Computed values

Formula & Space group & Method & Result \\
\hline
CuGeAsS & Pmn21 & HSE06 & unit cell volume 163.0 Å³; number of atoms in the cell 8 \\
L12 Fe3Ga & - & revTPSS & unit cell volume (Z = 1) 46.85 Å³ \\
orthorhombic Sr2CuNi3As4 & C222 & PBE & unit cell volume 369.7 Å³; number of formula units Z 2 \\
rhombohedral Sc2InAlN4 & R3m & PBE & unit cell volume (hexagonal axes) 267.6 Å³; number of atoms in the cell 24 \\
KGeO2(OH) & Cmc21 & r²SCAN & unit cell volume 1362 Å³; number of formula units Z 16 \\
tetragonal Rb4PoSe & P4/mmm & r²SCAN+rVV10 & unit cell volume (Z = 1) 287.1 Å³ \\
hexagonal Ca3Ag3P2As & P-6 & PBEsol & unit cell volume (9 atoms) 177.1 Å³ \\
trigonal NbV5C3 & P31m & HSE06 & unit cell volume (Z = 1) 99.92 Å³ \\